Calculated properties

[N12-SX] monoclinic C10H2Cl2O2S2 in P2_1/c, monoclinic, at a pressure of 8 GPa: calculated band gap = 0.80 eV
[HSE06] tetragonal Co4PtAl5 in P4/mmm, tetragonal, +1.6% (001) biaxial strain: calculated band gap = 0.00 eV
[HSE06] orthorhombic K2CuSb in Cmcm, orthorhombic: calculated band gap = 1.76 eV
[PBEsol] rhombohedral Sc3Ru4Sb in R-3m, rhombohedral: calculated band gap = 0.00 eV
[HSE06] orthorhombic CaB4Se7 in Pmn2_1, orthorhombic: calculated band gap = 3.16 eV
[r²SCAN] rhombohedral CeAu3Al7 in R-3c, rhombohedral: calculated band gap = 0.00 eV
[r²SCAN] tetragonal NaAgC2 in P4/mmm, tetragonal: calculated band gap = 1.20 eV
[HSE06] orthorhombic Ba3Ti2O7 in Fmm2, orthorhombic: calculated band gap = 4.00 eV